Simulation summary

formula, symmetry, system, method, remark, result
Ga2PdCo2, "Immm, no. 71", -, r2SCAN, -, modulus of elasticity in shear 54 GPa; Young's modulus E 144 GPa
TeO2, C2/c, "(100) surface, ending in O over Te", r²SCAN+rVV10, -, γ_surf 0.41 J m-2
Pd4NiTi5, "P4/mmm, no. 123", -, r2SCAN, -, logarithmic volume derivative of the magnetic moment 2.43; bulk modulus −V(∂P/∂V) 161 GPa
Ti2SiPTe2, "P-4m2, no. 115", -, r²SCAN-L, doubtful: it includes the strain energy of another functional's geometry, enthalpy of formation -0.72 eV per atom
Sc3Ru3GaGe2, P-62m, -, r2SCAN, -, interband ε_2 at 0.5 eV 5.3; interband ε_2 at 0.75 eV 17; interband ε_2 at 1 eV 26; interband ε_2 at 1.25 eV 26; interband ε_2 at 1.5 eV 25; interband ε_2 at 2 eV 20
Al2Zn2ScLa, "P-3m1, no. 164", -, r2SCAN, -, EFG V_zz (Al) 1.81 ×10²¹ V/m²; asymmetry parameter η of the Al EFG tensor 0.00; magnitude of e²qQ/h at the Al site 6.42 MHz; highest Al NQR frequency 1.93 MHz
CuLaBaTe2Se, "Cmcm, no. 63", -, HSE06 + spin-orbit coupling, -, intrinsic Seebeck coefficient at 600 K with DOS scattering -618 μV K⁻¹; intrinsic Seebeck coefficient at 900 K with DOS scattering -494 μV K⁻¹
YAg2Si2, I4/mmm, -, r2SCAN, -, bulk modulus B 106 GPa
strontium dialuminate (SrAl4O7), "C2/c, no. 15", "(001)-oriented surface, O termination above O and O, from the bulk band edges", HSE06, -, VBM depth below vacuum 7.15 eV
Hg3Zn2MgS5Se, "Cm, no. 8", -, PET-OMAD-S (machine-learned potential), -, enthalpy of formation -0.58 eV per atom
silver hexafluoroaluminate (Ag3AlF6), "C2/m, no. 12", -, r2SCAN, -, K/G 4.65; longitudinal elastic wave velocity (v_l) 3.91 km/s; shear-wave speed c_s 1.60 km/s; Debye sound velocity v_D 1.81 km/s; Θ_D 230 K; minimum lattice thermal conductivity κ_min 0.72 W/m·K
barium oxide (BaO), "F-43m, no. 216", -, AFQMC, -, volume per atom 25.9 Å³ per atom